DFT results

Q: What does MACE-MPA-0 (machine-learned potential) give for tetragonal FeZn2 in I4/mmm, No. 139?
A: The unit cell volume is 79.31 Å³ and the number of atoms in the cell is 6.

Q: What does HSEsol give for rhombohedral Ba2LuMgH3O3 in R3m, No. 160?
A: The unit cell volume (hexagonal axes, Z = 3) is 439.2 Å³.

Task: estimate the PBE+D3(BJ) result for 3R-CaSi2 in R-3m.
Answer: cell volume (hexagonal axes) 194.9 Å³, number of atoms in the cell 9 and volume per atom 21.66 Å³

Q: What does LDA give for orthorhombic Zr2SeS in Imm2, No. 44?
A: The conventional cell volume is 145.7 Å³ and the number of formula units Z is 2.

Task: estimate the r2SCAN result for rhombohedral In2Ga2AsSb3 in R3m, No. 160.
Answer: cell volume V (hexagonal axes) 731.7 Å³ and number of formula units Z 3

Task: estimate the r²SCAN+rVV10 result for C24H34Cl2N4NiO4P2S4 in P-1.
Answer: volume of the conventional unit cell 804.8 Å³ and number of atoms in the cell 75

Task: estimate the r2SCAN result for PaMo6S8 in R-3.
Answer: conventional cell volume (hexagonal axes) 816.3 Å³ and number of formula units Z 3

Task: estimate the PBEsol result for orthorhombic HfZrTi2O8 in Imm2, No. 44.
Answer: volume of the unit cell 274.5 Å³, number of atoms in the cell 24 and volume per atom 11.44 Å³

Task: estimate the r2SCAN result for monoclinic NbHf3O8 in P2/m, No. 10.
Answer: cell volume (Z = 1) 147.4 Å³ and volume per atom 12.28 Å³

Task: estimate the HSE06 result for W9O25 in P2/m.
Answer: unit cell volume 465.5 Å³, number of atoms in the cell 34 and volume per atom 13.69 Å³

Task: estimate the PBEsol result for tetragonal Au4TeSe5 in I4/m, No. 87.
Answer: cell volume V (20 atoms) 413.5 Å³

Task: estimate the PET-OMat-S (machine-learned potential) result for monoclinic Na6ZnSn2 in C2/m, No. 12.
Answer: volume of the conventional unit cell (18 atoms) 521.4 Å³ and volume per atom 28.97 Å³

Task: estimate the PET-OMat-S (machine-learned potential) result for cubic KSrLaWO6 in F-43m, No. 216.
Answer: conventional cell volume 641.5 Å³ and number of atoms in the cell 40

Task: estimate the PBE result for B2 MgAg in Pm-3m, No. 221.
Answer: unit cell volume 37.05 Å³, number of atoms in the cell 2 and volume per atom 18.53 Å³

Q: What does r2SCAN give for rhombohedral K2PdU3O12 in R-3m, No. 166?
A: The unit cell volume (hexagonal axes) is 955.3 Å³ and the number of formula units Z is 3.

Q: What does PBE give for orthorhombic RuIrCo in Imm2, No. 44?
A: The unit cell volume (Z = 2) is 78.06 Å³.